Calculated properties

At the DFT (r2SCAN) level, CGe<sub>3</sub>Si<sub>2</sub>Zr<sub>2</sub> (Cmm2) shows a volume of the unit cell (Z = 2) of 299.3 Å³.
According to MACE-MPA-0 (machine-learned potential), Fe3Cu3Sb2 (P-4m2) has a unit-cell volume (8 atoms) of 113.8 Å³.
At the PET-OMat-S (machine-learned potential) level, platinum diarsenide (C2/c) shows a unit cell volume of 247.7 Å³, a number of atoms in the cell of 12 and a volume per atom of 20.64 Å³.
At the r²SCAN+U level, MnNbO<sub>4</sub> (P2/c) shows a unit-cell volume of 131.6 Å³ and a number of formula units Z of 2.